r2SCAN+U gives LiNi4O5 (space group I4/m) (wavelength: 633, thickness: 10) a red–green coordinate a* of 29, a b* of 15, a chroma in the L*a*b* color space of 33, a solar absorptance of a flat surface of 64 %, a visible light transmittance of a film 10 nm thick of 92 % and a width of the photon-energy interval showing hyperbolic behaviour of 1.43 eV. r²SCAN predicts that tetragonal Mn₅CuLiTe₈ (space group #111) (wavelength: 633, thickness: 10) has a red–green coordinate a* of -6, a b* of -17, a chroma in the L*a*b* color space of 18, a solar absorptance of a flat surface of 62 %, a visible light transmittance of a film 10 nm thick of 84 % and a width of the photon-energy interval showing hyperbolic behaviour of 0.00 eV.